Computed values

We ran PBE0 on an aluminum vacancy complexed with calcium replacing aluminum (V_Al–Ca_Al) in corundum (Al2O3) (remark: Ca_Al–v_Al can rearrange into a lower defect) and found that its transition level above valence band (-2/-3) is 2.82 eV.
We ran r2SCAN+rVV10 on CaSb3O4Br3 (I4mm) and found that its hole mass (in the ab plane) is 1.1 m_e.
When Cs4ZnH6 (Cm) is calculated with r2SCAN+rVV10, the electron density of states mass is 2.9 m_e, the effective density of conduction states at 300 K is 1.2e+20 per cm³, the distance to the next conduction band is 0.35 eV, the hole mass is 3.4 m_e, the hole density of states mass is 5.5 m_e and the effective density of valence states at 300 K is 3.3e+20 per cm³.
We ran r2SCAN+rVV10 on C30H30HgN4 (P-1) and found that its hole mass (along [01−1]) is 2.2 m_e and its hole mass (at 11° from the normal to the bc plane) is 20 m_e.
When Ag2ZrS3 (C2/m) is calculated with r2SCAN shifted to the HSE06 gap, the refractive index at 589 nm (at 22° from a) is 3.03, the refractive index at 589 nm (along b) is 3.18 and the refractive index at 589 nm (at 21° from c) is 3.27.
We ran DFT (PBEsol) on Au2CdSiSe2STe (Cm) and found that its bulk modulus is 36 GPa.
We ran HSE06 hybrid DFT on manganese replacing copper (Mn_Cu) in Ru3CuAl6 (C2) (1 in 4) and found that its substitution energy is 1.0 eV.
We ran r2SCAN+rVV10 on SiS2 (100) with a W5Si3 (101) overlayer (remark: this method failed a lab check: work of separation) and found that its work of separation is 0.924 J/m².
When CuSe2Cl (P21/c) is calculated with r2SCAN+rVV10, the layer thickness between outermost nuclei is 2.87 Å, the layer spacing in the crystal is 5.05 Å and the shortest contact between layers is 3.33 Å.
We ran r2SCAN meta-GGA on Fe6Co4PdNi (P4mm) and found that its density of states within about 0.4 eV of the Fermi level is 0.609 states/eV per atom, its spin polarisation near the Fermi level is -58.78 % and its largest spin moment on one atom is 3.097 μB.
We ran r2SCAN meta-GGA on Ca2Au4GaAl3 (P-4m2) and found that its shear modulus is 27.1 GPa, its Young's modulus is 73.7 GPa, its Poisson ratio is 0.36, its density is 8.40 g/cm³, its hydrostatic bulk modulus is 87.4 GPa and its universal anisotropy index is 0.27.
When HfCoP (Pnma) is calculated with r2SCAN meta-GGA, the energy of formation is -1.1 eV per atom.
We ran HSE06 hybrid DFT on Y2Te3 (C2/m) and found that its calculated least direct gap is 1.86 eV, its calculated band gap with spin-orbit coupling is 0.81 eV and its calculated least direct gap with spin-orbit coupling is 1.76 eV.
We ran r2SCAN+rVV10 on C6H15NO8 (P21) and found that its elastic constant (C44) is 11.8 GPa, its elastic constant (C55) is 6.4 GPa, its elastic constant (C66) is 8.8 GPa, its elastic constant (C15) is -1.8 GPa, its elastic constant (C25) is -2.3 GPa and its elastic constant (C35) is 1.7 GPa.
When lithium in an interstitial position (Li_i) in InAlO3 (P63/mmc) is calculated with the study of a defect (r2SCAN, against HSE06's band edges), the defect's formation energy in mid-gap, under the growth that favours it is 1.34 eV and the interstitial's formation energy in mid-gap, from its element is -1.06 eV.
When La4SnAs2Se (P2/m) is calculated with r2SCAN+rVV10, the wavelength (dip in reflectance) is 650 nm and the reflectance (dip in reflectance) is 31 %.
When Ag3P11 (Cm) is calculated with r2SCAN + spin-orbit coupling (remark: The undoped crystal's own electrons and holes change the coefficient by 10 μV/K or more up to 10¹⁸ per cm³ at 900 K, and the second set's often at heavier doping and lower temperature too. Those values hang on the gap, and on giving electrons and holes the same relaxation time. r2SCAN usually makes a gap too narrow. HSE06 gives these bands a gap of 1.44 eV), the undoped conductivity over relaxation time (600 K) is 0.00056 ×10¹⁸ per Ω m s and the undoped conductivity over relaxation time (900 K) is 0.021 ×10¹⁸ per Ω m s.
We ran r2SCAN meta-GGA on TaMo2N3 (Pmn21) (no spin) and found that its volume is 10 Å³ per atom.
We ran r2SCAN meta-GGA on BaSr2Ga2Sn2 (Immm) and found that its field gradient Vzz (Sn) is 9.38 ×10²¹ V/m² and its field gradient's asymmetry (Sn) is 0.99.
When PrRh3C (Pm-3m) is calculated with r2SCAN meta-GGA, the energy of formation is -0.4 eV per atom.
We ran r2SCAN+U on TiV2O4 (Fd-3m) and found that its energy above hull is 0.0 meV/atom and its density is 4.59 g/cm³.
When As4S5 (P21/m) is calculated with MACE-MPA-0+D3(BJ) (machine-learned potential) (remark: without LO-TO splitting), the top optical phonon is 363 cm⁻¹.
When Rb2LiVCl6 (C2/m) is calculated with r2SCAN+U (remark: without LO-TO splitting), the top optical phonon is 359 cm⁻¹.
When PbTiO3 (P2/c) is calculated with r2SCAN meta-GGA, the elastic constant (C11) is 93.2 GPa, the elastic constant (C12) is 40.7 GPa, the elastic constant (C13) is 40.5 GPa, the elastic constant (C22) is 55.0 GPa, the elastic constant (C23) is 18.5 GPa and the elastic constant (C33) is 125 GPa.
When delafossite LuAgO2 (R-3m) is calculated with r2SCAN meta-GGA, the electron density of states mass is 0.59 m_e, the effective density of conduction states at 300 K is 1.1e+19 per cm³, the distance to the next conduction band is 3.86 eV, the hole mass is 1.0 m_e, the hole density of states mass is 4.4 m_e and the effective density of valence states at 300 K is 2.3e+20 per cm³.
When TaVAl2 (P4/mmm) is calculated with r2SCAN meta-GGA, the shear modulus is 67.6 GPa, the Young's modulus is 177 GPa, the Poisson ratio is 0.31, the density is 7.69 g/cm³, the hydrostatic bulk modulus is 152 GPa and the universal anisotropy index is 10.
We ran r2SCAN meta-GGA on wurtzite-derived Zn3MoN4 and found that its hole mass (along b) is 1.4 m_e, its hole mass (along c) is 1.7 m_e and its hole mass (along a) is 2.0 m_e.
When silver replacing gold (Ag_Au) in purple plague (AuAl2) (Fm-3m) (1 in 8) is calculated with WC, the density of states within about 0.4 eV of the Fermi level is 0.294 states/eV per atom.
When HgSn2Bi2 (C2/m) is calculated with r2SCAN+rVV10, the states at Fermi level with spin-orbit coupling is 0.45 per eV per atom.
When K2CuPdF6 (I4/mmm) is calculated with r2SCAN meta-GGA, the nearest neighbours (Cu–F) is 1.92 Å, the nearest neighbours (Pd–F) is 2.14 Å and the nearest neighbours (K–F) is 2.92 Å.
We ran r2SCAN meta-GGA on GdAu (Pm-3m) (remark: metallic, and in good metals electrons carry most of the heat) and found that its bulk over shear modulus is 2.83, its longitudinal sound speed is 3.25 km/s, its transverse sound speed is 1.59 km/s, its mean sound speed is 1.79 km/s, its Debye temperature is 186 K and its minimum lattice thermal conductivity is 0.43 W/(m K).
When Ca3CuRhO6 (C2/c) is calculated with r2SCAN meta-GGA, the rms displacement along one axis at 0 K (Ca) is 0.048 Å, the rms displacement along one axis at 0 K (Cu) is 0.041 Å, the rms displacement along one axis at 0 K (Rh) is 0.030 Å and the rms displacement along one axis at 0 K (O) is 0.058 Å.